Ga12 P6 Rb4 Sb4 Zn1 (#217), temperature: 600, bands: hse06, carriers: electrons, doping: 19; r²SCAN's bands fitted to HSE06's (with spin-orbit coupling); bandgap of the input band structure (HSE06 with SOC) 1.39 eV
Os1 Sb1 Te1 (#14); r²SCAN's bands fitted to HSE06's (with spin-orbit coupling); bandgap of the input band structure (HSE06 with SOC) 1.50 eV